Computed values

[r²SCAN] cubic MgBa2SbO6 (Fm-3m): convex hull distance ΔE_hull = 42 meV per atom, energy of cohesion = 5.01 eV atom⁻¹, DOS(EF) = 0.52 per eV per atom, band-structure Sommerfeld coefficient γ_band = 12.3 mJ/(mol K²), density = 6.24 g/cm³, formation energy E_f calculated with spin–orbit coupling (SOC) = -2.465 eV atom⁻¹
[r²SCAN] SmAuPb (P63/mmc) (remark: 4f levels left out): convex hull distance ΔE_hull = 180 meV per atom, DOS(EF) = 0.41 per eV per atom, band-structure Sommerfeld coefficient γ_band = 2.88 mJ/(mol K²), density = 12.02 g/cm³, formation energy E_f calculated with spin–orbit coupling (SOC) = -0.670 eV atom⁻¹
[r²SCAN] hexagonal Sn2PdLa6 (P-62m): convex hull distance ΔE_hull = 22 meV per atom, energy of cohesion = 4.47 eV atom⁻¹, DOS(EF) = 0.90 per eV per atom, band-structure Sommerfeld coefficient γ_band = 18.99 mJ/(mol K²), density = 6.70 g/cm³, formation energy E_f calculated with spin–orbit coupling (SOC) = -0.671 eV atom⁻¹
[r²SCAN] hexagonal V3Ta2Ge (P6_3/mmc): convex hull distance ΔE_hull = 18 meV per atom, energy of cohesion = 5.92 eV atom⁻¹, DOS(EF) = 1.14 per eV per atom, band-structure Sommerfeld coefficient γ_band = 16.08 mJ/(mol K²), density = 10.9 g/cm³, formation energy E_f calculated with spin–orbit coupling (SOC) = -0.290 eV atom⁻¹
[r²SCAN] hexagonal Ga3Ni2La (P6/mmm): convex hull distance ΔE_hull = 44 meV per atom, energy of cohesion = 4.19 eV atom⁻¹, DOS(EF) = 0.54 per eV per atom, band-structure Sommerfeld coefficient γ_band = 7.68 mJ/(mol K²), density = 7.83 g/cm³
[r²SCAN] Nb7Mo (P4/mmm): convex hull distance ΔE_hull = 7 meV per atom, energy of cohesion = 6.36 eV atom⁻¹, DOS(EF) = 1.20 per eV per atom, band-structure Sommerfeld coefficient γ_band = 22.64 mJ/(mol K²), density = 8.78 g/cm³
[r²SCAN] tetragonal GaTi2ScN (P4/mmm): convex hull distance ΔE_hull = 103 meV per atom, energy of cohesion = 5.32 eV atom⁻¹, DOS(EF) = 0.65 per eV per atom, band-structure Sommerfeld coefficient γ_band = 7.65 mJ/(mol K²), density = 5.08 g/cm³
[r²SCAN] orthorhombic SnGaInY (Pmmm): convex hull distance ΔE_hull = 59 meV per atom, energy of cohesion = 3.64 eV atom⁻¹, DOS(EF) = 0.38 per eV per atom, band-structure Sommerfeld coefficient γ_band = 3.60 mJ/(mol K²), density = 6.99 g/cm³, formation energy E_f calculated with spin–orbit coupling (SOC) = -0.489 eV atom⁻¹
[r²SCAN] orthorhombic Cu4CaBa2O8 (Cmmm): convex hull distance ΔE_hull = 30 meV per atom, energy of cohesion = 4.65 eV atom⁻¹, DOS(EF) = 0.23 per eV per atom, band-structure Sommerfeld coefficient γ_band = 8.1 mJ/(mol K²), density = 5.76 g/cm³
[r²SCAN] rhombohedral Mo4Ti (R-3m): convex hull distance ΔE_hull = 0.0 meV per atom, energy of cohesion = 5.58 eV atom⁻¹, DOS(EF) = 0.46 per eV per atom, band-structure Sommerfeld coefficient γ_band = 5.40 mJ/(mol K²), density = 9.19 g/cm³
[r²SCAN] Ni2GaGe3 (C2221): convex hull distance ΔE_hull = 52 meV per atom, energy of cohesion = 4.15 eV atom⁻¹, DOS(EF) = 0.23 per eV per atom, band-structure Sommerfeld coefficient γ_band = 3.24 mJ/(mol K²), density = 7.73 g/cm³
[r²SCAN] monoclinic NpNi2Rb2S4 (C2/m): convex hull distance ΔE_hull = 28 meV per atom, energy of cohesion = 4.28 eV atom⁻¹, DOS(EF) = 0.41 per eV per atom, band-structure Sommerfeld coefficient γ_band = 8.64 mJ/(mol K²), density = 5.18 g/cm³, formation energy E_f calculated with spin–orbit coupling (SOC) = -1.270 eV atom⁻¹
[r²SCAN] hexagonal Zn17Pr2 (P6_3/mmc): convex hull distance ΔE_hull = 0.0 meV per atom, DOS(EF) = 0.23 per eV per atom, band-structure Sommerfeld coefficient γ_band = 10.5 mJ/(mol K²), density = 7.61 g/cm³
[r²SCAN] monoclinic ZnAg2La8 (C2/m): convex hull distance ΔE_hull = 10 meV per atom, energy of cohesion = 3.67 eV atom⁻¹, DOS(EF) = 1.12 per eV per atom, band-structure Sommerfeld coefficient γ_band = 29.0 mJ/(mol K²), density = 6.65 g/cm³
[r²SCAN] tetragonal WMn2Si (P4/mmm): convex hull distance ΔE_hull = 195 meV per atom, energy of cohesion = 4.84 eV atom⁻¹, DOS(EF) = 0.24 per eV per atom, band-structure Sommerfeld coefficient γ_band = 2.24 mJ/(mol K²), density = 11.19 g/cm³, formation energy E_f calculated with spin–orbit coupling (SOC) = -0.059 eV atom⁻¹
[r²SCAN] monoclinic Cu2Pd2As (C2/c): convex hull distance ΔE_hull = 50 meV per atom, energy of cohesion = 3.95 eV atom⁻¹, DOS(EF) = 0.34 per eV per atom, band-structure Sommerfeld coefficient γ_band = 3.95 mJ/(mol K²), density = 9.93 g/cm³